{"compound": "Sr2NbMoO6", "space_group": "C2/m", "method": "HSE06", "calculated band gap [eV]": 1.44}
{"compound": "BaSr3Zr4O12", "space_group": "Pm", "method": "HSE06", "calculated band gap [eV]": 5.13}